First-principles data

Compound; Space group; System; Functional; Remark; Average κ_lat (r2SCAN+U, 300 K) [W m⁻¹ K⁻¹]; Lowest directional κ_L at 300 K (r2SCAN+U, phonon BTE) [W m⁻¹ K⁻¹]; Ratio of maximum to minimum directional lattice thermal conductivity at 300 K from the Boltzmann transport equation with r2SCAN+U
FeNiF4; Cmmm; temperature: 300; Boltzmann equation in r2SCAN+U; without scattering by spins; 9.50; 7.28; 1.82